Simulation summary

* Ba2Sr8Ir [C2/m]: r2SCAN avg. Bader charge (Ba) 0.69 e, avg. Bader charge (Sr) 0.18 e, avg. Bader charge (Ir) -2.80 e